Computed values

Mn2PaSe6 in No. 12
functional: r²SCAN+rVV10
volume of the conventional unit cell (18 atoms): 439.2 Å³